Formula, Symmetry, Theory, Result
TaRu2Zn, Fm-3m, r²SCAN, unscreened plasma energy of free electrons 4.85 eV; lowest plasmon 15.74 eV; sunlight absorbed by an opaque piece 47 %; daylight through a 10 nm film 18 %; mean interband ε2 from 800 to 2500 nm 14
Cu3GaAl2Se6, C2, r²SCAN shifted to the HSE06 gap, refractive index at long wavelengths 2.63; electronic permittivity 6.89; refractive index at 589 nm 2.96; birefringence at long wavelengths 0.012; birefringence at 589 nm 0.054; onset of direct absorption at 1 per μm 2.03 eV